| Crystal | Symmetry | Functional | Result |
|---|---|---|---|
| In₂HfF₆ | P3̄m1 | an optimally tuned hybrid (PBE-based, with a spin-orbit correction) | calculated excess of the least direct gap over the band gap, by the optimally tuned hybrid 1.09 eV |
| orthorhombic MgSiN₂ | - | an optimally tuned hybrid (PBE-based) | calculated excess of the least direct gap over the band gap, by the optimally tuned hybrid 0.46 eV; tuned share of exact exchange at short range 28.6 %; spread of the Wannier function that it's tuned on 1.31 Å² |
| magnesite (MgCO3) | R-3c | an optimally tuned hybrid (PBE-based) | calculated excess of the least direct gap over the band gap, by the optimally tuned hybrid 0.45 eV; tuned share of exact exchange at short range 36.6 %; spread of the Wannier function that it's tuned on 1.65 Å² |